r2SCAN meta-GGA gives CsScS2 [P63/mmc] a volume of 25.9 A^3/atom.
r2SCAN meta-GGA gives orthorhombic In₃Au₂Ca [Pmc2₁] a volume of 23.0 A^3/atom.